Q: What does r2SCAN give for YRh6Ga5 (space group #65)?
A: The calculated energy band gap is 0.00 eV.

Task: estimate the HSE06 result for InGaAsP (space group #160).
Answer: calculated energy band gap 0.71 eV

Q: What does TASK give for tetragonal CHN (space group #107) (3 GPa)?
A: The calculated energy band gap is 7.50 eV.

Q: What does HSE06 give for CsVCl14 (space group #5)?
A: The calculated energy band gap is 0.99 eV.